Computed values

compound, space group, method, result
Sc3PtIn3Sn2, #189, r2SCAN, cell volume V 199.7 Å³; number of formula units Z 1
Ni8CrGe7Te8O48, #1, r²SCAN+U, cell volume V 758.9 Å³; number of atoms in the cell 72
B2 YAu, #221, PBEsol, cell volume V 44.63 Å³; number of atoms in the cell 2
rock-salt scandium monosulfide, -, PBEsol, cell volume V 136.8 Å³; number of formula units Z 4
Heusler ScPd2Sn, #225, PBEsol, cell volume V 274.1 Å³; number of atoms in the cell 16
molybdenum diselenide (MoSe2), #187, HSE06+D3, cell volume V (Z = 1) 62.13 Å³
sulvanite-type copper tantalum selenide, -, r2SCAN, cell volume V 181.3 Å³; number of formula units Z 1
RbKCoO3, #11, r²SCAN+U, cell volume V (12 atoms) 189.0 Å³; volume per atom 15.75 Å³
CsNaOsO4, I-4, PBEsol, cell volume V 322.3 Å³; number of atoms in the cell 14
ScSeS, #2, LDA, cell volume V (Z = 2) 118.5 Å³
PdAu2, #139, r2SCAN, cell volume V (Z = 2) 99.66 Å³
BaHgO2, P6322, r2SCAN, cell volume V (24 atoms) 508.1 Å³
MgHgZn2Te4, I-42m, r2SCAN, cell volume V 503.2 Å³; number of atoms in the cell 16
carbon dioxide (CO2), #12, PBEsol, cell volume V (Z = 24) 732.2 Å³
ZrNi2P2, I4/mmm, HSE12s, cell volume V (Z = 2) 126.6 Å³
K2LiAlP2, #115, r²SCANh, cell volume V 133.1 Å³; number of atoms in the cell 6
Ba4Pt4Zn3Cd, #44, PBEsol, cell volume V 617.0 Å³; number of atoms in the cell 24; volume per atom 25.71 Å³
Pb7S6Se, #12, r2SCAN, cell volume V (28 atoms) 757.3 Å³; volume per atom 27.05 Å³
SrEuHg4Sn4, #99, PBEsol, cell volume V (10 atoms) 275.6 Å³
ordered Zr0.5Ti0.5O2, #59, r2SCAN, cell volume V 127.0 Å³; number of atoms in the cell 12; volume per atom 10.58 Å³
orthorhombic OsB2, Pmmn, LAK, cell volume V (6 atoms) 55.56 Å³; volume per atom 9.260 Å³
Cr2MoO9, #123, PET-OMat-S (machine-learned potential), cell volume V 158.5 Å³; number of atoms in the cell 12
Sn5Pb4Si3, P3m1, LDA, cell volume V 385.6 Å³; number of formula units Z 1; volume per atom 32.14 Å³
BaPbGe2O6, #123, MACE-MPA-0 (machine-learned potential), cell volume V 123.1 Å³; number of atoms in the cell 10
In3GaN4, Pm, PET-OMAD-S (machine-learned potential), cell volume V 115.4 Å³; number of formula units Z 1
Mg2TaN3, #15, HSE06, cell volume V 246.2 Å³; number of atoms in the cell 24
ordered WS1.5Te0.5, #31, PBE+D3(BJ), cell volume V 230.3 Å³; number of atoms in the cell 12; volume per atom 19.20 Å³
Fe3F8, #2, r²SCAN+U, cell volume V (Z = 1) 142.9 Å³
KLiNb2Se6, #146, r2SCAN, cell volume V (hexagonal axes) 886.2 Å³; number of atoms in the cell 30
ScZrRuCu, #99, r2SCAN, cell volume V (Z = 1) 68.40 Å³
cadmium metagermanate (CdGeO3), #15, r²SCAN+rVV10, cell volume V 514.0 Å³; number of atoms in the cell 40; volume per atom 12.85 Å³
α-niobium dioxide, #88, r2SCAN, cell volume V (Z = 32) 1129 Å³